r²SCAN+rVV10 predicts that lithium(100) grown on hafnium disilicide (021), lattice match 4 has an interfacial work of separation of 1.88 J/m^2, a shortest interatomic distance across the interface of 2.45 Å and a Φ(Li) − Φ(HfSi2) of -1.87 eV.

r²SCAN+rVV10 gives R-3m PtCoO2(0001) on Fm-3m LaSb(100), fit 2 an interfacial work of separation of 3.78 J/m^2, a shortest interatomic distance across the interface of 2.53 Å and a Φ(PtCoO2) − Φ(LaSb) of 1.17 eV.

r²SCAN+rVV10 predicts that Bi3Se4(0001) grown on aluminum antimonide (111)B (remark: this method failed a lab check: work of separation) has an interfacial work of separation of 0.700 J/m^2.

r²SCAN+rVV10 gives palladium(111) grown on magnesium fluoride (101) (remark: this method failed a lab check: work of separation) an interfacial work of separation of 0.63 J/m^2.

r²SCAN+rVV10 gives cubic zinc sulfide (110) grown on SiGe(110), lattice match 2 an interfacial work of separation of 1.28 J/m^2 and a shortest interatomic distance across the interface of 2.16 Å.

r²SCAN+rVV10 predicts that yttrium monoselenide (100) grown on copper(I) sulfide (101) (remark: this method failed a lab check: work of separation) has an interfacial work of separation of 1.63 J/m^2.

r²SCAN+rVV10 gives indium bismuthide (001) grown on Ca3PN(100) (remark: this method failed a lab check: work of separation) an interfacial work of separation of 0.762 J/m^2.

r²SCAN+rVV10 gives tantalum arsenide (101) grown on lithium antimonide (110), lattice match 3 (remark: this method failed a lab check: work of separation) an interfacial work of separation of 1.28 J/m^2.

r²SCAN+rVV10 gives neodymium disulfide (100) grown on InGaP2(001) [zincblende (100)] an interfacial work of separation of 1.01 J/m^2, a shortest interatomic distance across the interface of 2.57 Å and an interface dipole potential step ΔV of -0.184 eV.

r²SCAN+rVV10 predicts that arsenic telluride (100) grown on NaRhO2(0001) has an interfacial work of separation of 0.529 J/m^2, a shortest interatomic distance across the interface of 2.96 Å and an interface dipole potential step ΔV of 2.44 eV.

r²SCAN+rVV10 predicts that titanium dioxide (112) (I4_1/amd) grown on ZrGeTe4(010) has an interfacial work of separation of 0.194 J/m^2, a shortest interatomic distance across the interface of 3.06 Å and an interface dipole potential step ΔV of 0.723 eV.

r²SCAN+rVV10 gives strontium fluoride (110) grown on barium zirconate (110) an interfacial work of separation of 0.988 J/m^2, a shortest interatomic distance across the interface of 2.26 Å and an interface dipole potential step ΔV of -3.20 eV.

r²SCAN+rVV10 gives manganese phosphorus trisulfide (001) grown on 6H silicon carbide (0001)B an interfacial work of separation of 0.53 J/m^2, a shortest interatomic distance across the interface of 2.37 Å and an interface dipole potential step ΔV of -0.73 eV.

r²SCAN+rVV10 gives the silver(001)–disilicon dinitride oxide (010) interface (remark: this method failed its lab check) an interfacial work of separation of 1.19 J/m^2, a work of adhesion Wad (at most 2γ_metal) of 1.19 J/m^2 and a Young's contact angle of 95 °.

r²SCAN+rVV10 gives Hf2Ge(101) grown on nickel monosilicide (001) an interfacial work of separation of 3.77 J/m^2, a shortest interatomic distance across the interface of 2.34 Å and a Φ(Hf2Ge) − Φ(NiSi) of -1.06 eV.

r²SCAN+rVV10 gives zirconium digermanide (010) grown on barium carbonate (101) (remark: this method failed a lab check: work of separation) an interfacial work of separation of 0.79 J/m^2.